Task: estimate the r2SCAN + SOC result for monoclinic CaSn(PO$_{4}$)$_{2}$ in C2/c, monoclinic.
Answer: spin-orbit-induced spin splitting in the valence band 0.00 meV, k-linear spin-splitting coefficient of the valence band 0.00 eV Å, conduction band spin-splitting energy 0.00 meV and spin-splitting strength α in the conduction band 0.00 eV Å

Q: What does r2SCAN + SOC give for bikitaite (LiAlSi$_{2}$O$_{6}$·H$_{2}$O) in P1, triclinic?
A: The spin-orbit-induced spin splitting in the valence band is 0.00 meV and the conduction band spin-splitting energy is 0.00 meV.

Q: What does r2SCAN + SOC give for KClO$_{3}$ phase II in R3m, rhombohedral?
A: The spin-orbit-induced spin splitting in the valence band is 0.00 meV and the conduction band spin-splitting energy is 0.00 meV.

Task: estimate the r2SCAN + SOC result for Li3Mg(CO3)(PO4) in P21.
Answer: spin-orbit-induced spin splitting in the valence band 1 meV and conduction band spin-splitting energy 0.00 meV

Task: estimate the r2SCAN + SOC result for rhombohedral BiCd$_{2}$InO$_{6}$ in R3, rhombohedral.
Answer: spin-orbit-induced spin splitting in the valence band 6 meV and conduction band spin-splitting energy 0.00 meV

Q: What does r2SCAN + SOC give for cubic Ag$_{7}$PS$_{6}$ in P2$_{1}$3, cubic?
A: The spin-orbit-induced spin splitting in the valence band is 0.00 meV, the k-linear spin-splitting coefficient of the valence band is 0.11 eV Å and the conduction band spin-splitting energy is 0.00 meV.

Task: estimate the r2SCAN + SOC result for thortveitite-type Zn$_{2}$V$_{2}$O$_{7}$.
Answer: spin-orbit-induced spin splitting in the valence band 0.00 meV, k-linear spin-splitting coefficient of the valence band 0.00 eV Å, conduction band spin-splitting energy 0.00 meV and spin-splitting strength α in the conduction band 0.00 eV Å

Task: estimate the r2SCAN + SOC result for CsAuS in Cmcm.
Answer: spin-orbit-induced spin splitting in the valence band 0.00 meV, k-linear spin-splitting coefficient of the valence band 0.00 eV Å, conduction band spin-splitting energy 0.00 meV and spin-splitting strength α in the conduction band 0.00 eV Å

Q: What does r2SCAN + SOC give for monoclinic ordered Ba$_{0.75}$Ca$_{0.25}$Te in P2/c, monoclinic?
A: The spin-orbit-induced spin splitting in the valence band is 0.00 meV, the k-linear spin-splitting coefficient of the valence band is 0.00 eV Å, the conduction band spin-splitting energy is 0.00 meV and the spin-splitting strength α in the conduction band is 0.00 eV Å.